Simulation summary

With r²SCAN, we obtain for CaMgPt2Ga2 in P-3m1, #164 a bare conduction-electron plasma energy Ep of 6.39 eV, a lowest of the three principal unscreened plasma energies of 4.23 eV, a lowest bulk plasmon energy of 13.77 eV, a Q_LSP (−ε′/ε″) at 633 nm of 0.50 and a solar absorptance αs (opaque) of 34 %. Calculations on Zr2Au in I4/mmm, #139 with r²SCAN yield a bare conduction-electron plasma energy Ep of 3.70 eV, a lowest of the three principal unscreened plasma energies of 3.59 eV, a lowest bulk plasmon energy of 14.05 eV, a Q_LSP (−ε′/ε″) at 633 nm of 0.03, a solar absorptance αs (opaque) of 41 % and a T_lum (film thickness 10 nm) of 19 %. Calculations on Cu3Au3Ga2 in R32, #155 with r²SCAN yield a bare conduction-electron plasma energy Ep of 6.17 eV, a lowest bulk plasmon energy of 12.96 eV, a Q_LSP (−ε′/ε″) at 633 nm of 0.58, a solar absorptance αs (opaque) of 31 %, a T_lum (film thickness 10 nm) of 18 % and a bandwidth of hyperbolic dispersion of 0.00 eV. With r²SCAN, we obtain for ScHfC in Pmmn, #59 a bare conduction-electron plasma energy Ep of 3.38 eV, a lowest of the three principal unscreened plasma energies of 2.39 eV, a lowest bulk plasmon energy of 14.83 eV, a solar absorptance αs (opaque) of 52 %, a T_lum (film thickness 10 nm) of 41 % and a bandwidth of hyperbolic dispersion of 0.00 eV. With r²SCAN, we obtain for Y2PO in Pmmn, #59 a bare conduction-electron plasma energy Ep of 2.35 eV, a lowest of the three principal unscreened plasma energies of 0.23 eV, a lowest bulk plasmon energy of 0.80 eV, an interband absorption onset energy of 0.75 eV, a photon-energy span of the clear window above the plasmon of 0.00 eV and a solar absorptance αs (opaque) of 68 %. Calculations on BaGa7 in C2/m, #12 with r²SCAN yield a bare conduction-electron plasma energy Ep of 4.69 eV, a lowest of the three principal unscreened plasma energies of 3.63 eV, a lowest bulk plasmon energy of 12.14 eV, a Q_LSP (−ε′/ε″) at 633 nm of 0.35, a solar absorptance αs (opaque) of 30 % and a T_lum (film thickness 10 nm) of 13 %. Calculations on Ti8RhPd3 in P4/mmm with r²SCAN yield a bare conduction-electron plasma energy Ep of 3.92 eV, a lowest of the three principal unscreened plasma energies of 2.66 eV, a lowest bulk plasmon energy of 11.14 eV, a Q_LSP (−ε′/ε″) at 633 nm of 0.14, a solar absorptance αs (opaque) of 39 % and a T_lum (film thickness 10 nm) of 18 %. With r²SCAN, we obtain for TiFeRh2 in P4/mmm, #123 a bare conduction-electron plasma energy Ep of 3.99 eV, a lowest of the three principal unscreened plasma energies of 3.30 eV, a lowest bulk plasmon energy of 10.74 eV, a solar absorptance αs (opaque) of 40 %, a T_lum (film thickness 10 nm) of 13 % and a bandwidth of hyperbolic dispersion of 0.00 eV. Calculations on BaZn2AlSi in I4mm, #107 with r²SCAN yield a bare conduction-electron plasma energy Ep of 4.31 eV, a lowest of the three principal unscreened plasma energies of 3.36 eV, a lowest bulk plasmon energy of 12.06 eV, a solar absorptance αs (opaque) of 46 %, a T_lum (film thickness 10 nm) of 22 % and a bandwidth of hyperbolic dispersion of 0.00 eV. With r²SCAN, we obtain for HfZr2As2 in P4/mbm, #127 a bare conduction-electron plasma energy Ep of 2.61 eV, a lowest bulk plasmon energy of 19.05 eV, a solar absorptance αs (opaque) of 46 %, a T_lum (film thickness 10 nm) of 28 %, a bandwidth of hyperbolic dispersion of 0.00 eV and an average interband contribution to Im(ε) in the 800–2500 nm range of 41. Calculations on Y3Pt2ZnIn3 in P-62m, #189 with r²SCAN yield a bare conduction-electron plasma energy Ep of 3.93 eV, a lowest of the three principal unscreened plasma energies of 2.78 eV, a lowest bulk plasmon energy of 12.74 eV, a Q_LSP (−ε′/ε″) at 633 nm of 0.30, a solar absorptance αs (opaque) of 41 % and a T_lum (film thickness 10 nm) of 25 %.